DFT-r2SCAN predicts that Sr2Pd4Ge3Si in P-4m2 has a ⟨q_Bader⟩(Sr) of 1.41 e, a ⟨q_Bader⟩(Pd) of -0.74 e, a ⟨q_Bader⟩(Ge) of -0.02 e and a ⟨q_Bader⟩(Si) of 0.20 e. r2SCAN+U predicts that YWO4 in Cmmm, no. 65 has a ⟨q_Bader⟩(Y) of 2.29 e, a ⟨q_Bader⟩(W) of 2.89 e and a ⟨q_Bader⟩(O) of -1.29 e. DFT-r2SCAN predicts that Zn2PdO4 in P4_122, no. 91 has a ⟨q_Bader⟩(Zn) of 1.36 e, a ⟨q_Bader⟩(Pd) of 1.49 e and a ⟨q_Bader⟩(O) of -1.05 e. DFT-r2SCAN predicts that LiUO2(BO3) in P2_1/c, no. 14 has a ⟨q_Bader⟩(Li) of 0.91 e, a ⟨q_Bader⟩(U) of 3.10 e, a ⟨q_Bader⟩(B) of 2.42 e and a ⟨q_Bader⟩(O) of -1.29 e. DFT-r2SCAN gives trippkeite (CuAs2O4) a ⟨q_Bader⟩(Cu) of 1.25 e, a ⟨q_Bader⟩(As) of 1.80 e and a ⟨q_Bader⟩(O) of -1.21 e. DFT-r2SCAN predicts that CaAgP in P-62m, no. 189 has a ⟨q_Bader⟩(Ca) of 1.41 e, a ⟨q_Bader⟩(Ag) of -0.08 e and a ⟨q_Bader⟩(P) of -1.33 e. DFT-r2SCAN predicts that gamma-CuTi-type TiAg has a ⟨q_Bader⟩(Ag) of -0.49 e. DFT-r2SCAN gives Ir12In2Si7 in P-6, no. 174 a ⟨q_Bader⟩(Ir) of -1.09 e, a ⟨q_Bader⟩(In) of 1.04 e and a ⟨q_Bader⟩(Si) of 1.56 e. r2SCAN+U gives Sr3Fe2RuO9 in P-3m1, no. 164 a ⟨q_Bader⟩(Sr) of 1.64 e, a ⟨q_Bader⟩(Fe) of 1.96 e, a ⟨q_Bader⟩(Ru) of 2.12 e and a ⟨q_Bader⟩(O) of -1.22 e. r2SCAN+rVV10 predicts that C8H3BrS3 in P2_1/c, no. 14 has a ⟨q_Bader⟩(C) of -0.15 e, a ⟨q_Bader⟩(H) of 0.12 e, a ⟨q_Bader⟩(S) of 0.29 e and a ⟨q_Bader⟩(Br) of -0.07 e. DFT-r2SCAN gives Ta6Mo5Au in Immm, no. 71 a ⟨q_Bader⟩(Ta) of 0.72 e, a ⟨q_Bader⟩(Mo) of -0.54 e and a ⟨q_Bader⟩(Au) of -1.57 e. DFT-r2SCAN gives La5Ni5Cu2 in C2/m, no. 12 a ⟨q_Bader⟩(La) of 1.23 e, a ⟨q_Bader⟩(Ni) of -0.97 e and a ⟨q_Bader⟩(Cu) of -0.65 e. DFT-r2SCAN predicts that Ca2Mg2Cu in Ibam, no. 72 has a ⟨q_Bader⟩(Ca) of 1.18 e, a ⟨q_Bader⟩(Mg) of -0.11 e and a ⟨q_Bader⟩(Cu) of -2.14 e. DFT-r2SCAN gives K3Sb7O9S3 in P6_3, no. 173 a ⟨q_Bader⟩(K) of 0.86 e, a ⟨q_Bader⟩(Sb) of 1.75 e, a ⟨q_Bader⟩(O) of -1.30 e and a ⟨q_Bader⟩(S) of -1.04 e. DFT-r2SCAN gives Sc2PdCu in Fm-3m a ⟨q_Bader⟩(Sc) of 1.55 e, a ⟨q_Bader⟩(Pd) of -1.88 e and a ⟨q_Bader⟩(Cu) of -1.22 e. DFT-r2SCAN gives Cr2Rh9Pt in P-1, no. 2 a ⟨q_Bader⟩(Cr) of 0.99 e, a ⟨q_Bader⟩(Rh) of -0.16 e and a ⟨q_Bader⟩(Pt) of -0.51 e. DFT-r2SCAN gives PdAu14As in Amm2, no. 38 a ⟨q_Bader⟩(Pd) of 0.06 e, a ⟨q_Bader⟩(Au) of -0.02 e and a ⟨q_Bader⟩(As) of 0.22 e. DFT-r2SCAN predicts that SrYbH2Cl2 in P4mm has a ⟨q_Bader⟩(Sr) of 1.54 e, a ⟨q_Bader⟩(Yb) of 1.55 e, a ⟨q_Bader⟩(H) of -0.72 e and a ⟨q_Bader⟩(Cl) of -0.83 e. DFT-r2SCAN gives K2ZrF6 in C2/c, no. 15 a ⟨q_Bader⟩(K) of 0.90 e, a ⟨q_Bader⟩(Zr) of 2.88 e and a ⟨q_Bader⟩(F) of -0.78 e. DFT-r2SCAN gives BaSnO2 in P2_1/c, no. 14 a ⟨q_Bader⟩(Ba) of 1.55 e, a ⟨q_Bader⟩(Sn) of 1.24 e and a ⟨q_Bader⟩(O) of -1.39 e. DFT-r2SCAN gives Sr2Pb7O16 in R-3, no. 148 a ⟨q_Bader⟩(Sr) of 1.65 e, a ⟨q_Bader⟩(Pb) of 2.15 e and a ⟨q_Bader⟩(O) of -1.15 e. DFT-r2SCAN predicts that V3SiC2 in P6_3/mmc, no. 194 has a ⟨q_Bader⟩(V) of 1.36 e, a ⟨q_Bader⟩(Si) of -0.76 e and a ⟨q_Bader⟩(C) of -1.66 e. DFT-r2SCAN predicts that Ba2Ag7In in P-4m2 has a ⟨q_Bader⟩(Ba) of 1.31 e, a ⟨q_Bader⟩(Ag) of -0.39 e and a ⟨q_Bader⟩(In) of 0.08 e. DFT-r2SCAN predicts that Ag5Au6Sb in Immm, no. 71 has a ⟨q_Bader⟩(Ag) of 0.22 e, a ⟨q_Bader⟩(Au) of -0.26 e and a ⟨q_Bader⟩(Sb) of 0.46 e. r2SCAN+rVV10 gives ordered MgTe0.8Se0.2 in P3m1, no. 156 a ⟨q_Bader⟩(Mg) of 1.62 e, a ⟨q_Bader⟩(Te) of -1.61 e and a ⟨q_Bader⟩(Se) of -1.66 e. r2SCAN+rVV10 predicts that Rb2NaTlCl6 in P21/c has a ⟨q_Bader⟩(Rb) of 0.88 e, a ⟨q_Bader⟩(Na) of 0.88 e, a ⟨q_Bader⟩(Tl) of 1.42 e and a ⟨q_Bader⟩(Cl) of -0.68 e. DFT-r2SCAN gives LaYSi3 in Cmcm, no. 63 a ⟨q_Bader⟩(La) of 1.36 e, a ⟨q_Bader⟩(Y) of 1.53 e and a ⟨q_Bader⟩(Si) of -0.97 e. DFT-r2SCAN gives Ca2LaCo4Ga2 in C2/m, no. 12 a ⟨q_Bader⟩(Ca) of 1.29 e, a ⟨q_Bader⟩(La) of 1.31 e, a ⟨q_Bader⟩(Co) of -0.69 e and a ⟨q_Bader⟩(Ga) of -0.56 e. DFT-r2SCAN predicts that La2WO6 in Pmn21 has a ⟨q_Bader⟩(La) of 2.22 e, a ⟨q_Bader⟩(W) of 3.10 e and a ⟨q_Bader⟩(O) of -1.26 e. DFT-r2SCAN gives YAgIn in P-6m2, no. 187 a ⟨q_Bader⟩(Y) of 1.63 e, a ⟨q_Bader⟩(Ag) of -0.93 e and a ⟨q_Bader⟩(In) of -0.70 e. DFT-r2SCAN predicts that Eu3Pd2Sn2 in Pbcm has a ⟨q_Bader⟩(Eu) of 1.24 e, a ⟨q_Bader⟩(Pd) of -1.03 e and a ⟨q_Bader⟩(Sn) of -0.84 e. r2SCAN+rVV10 gives FrAmCl6 in R-3m, no. 166 a ⟨q_Bader⟩(Fr) of 0.91 e, a ⟨q_Bader⟩(Am) of 2.14 e and a ⟨q_Bader⟩(Cl) of -0.51 e.